Calculated properties

* wurtzite CdS (space group P63mc), S vacancy: r²SCAN+rVV10 with HSE06 band edges (remark: further charges may be stable) E(2+/0) - E_VBM 1.06 eV, E_CBM - E(2+/0) 1.17 eV
* cubic Ba2UNiO6 (space group Fm-3m): PBEsol+U maximum local spin moment 1.439 μ_B
* Zn3Hf on amorphous HfO2: r²SCAN with HSE06 band edges (remark: a learned potential made the glass; doubtful) p-type barrier height 4.178 eV
* Sr2ScRuO6 (space group R-3), F substituting for O, 1 in 18: HSE06 (remark: not the ground state) calculated largest energy gap near the Fermi level 0.653 eV, total spin magnetic moment of the cell 8 μ_B, maximum local spin moment 1.835 μ_B